Cd2ZnTe2Se (Cmc21, No. 36), N-for-Te substitution, at the defect's most favorable μ limit by r2SCAN+rVV10 with HSE06 band edges → formation energy with the Fermi level at midgap 2.56 eV
CuHg2GaSe4 (I-42m, No. 121), evaluated at temperature T = 300 K by r2SCAN+rVV10 → phonon frequency below which 50% of the heat is carried 37 cm-1, phonon frequency below which 90% of the heat is carried 93 cm-1
YZr2NbO8 (I-4) by GW (G0W0 from r2SCAN) → calculated electronic band gap 5.19 eV
BaRe2O8·H2O (P-1, No. 2) by HSE06 → calculated electronic band gap 5.61 eV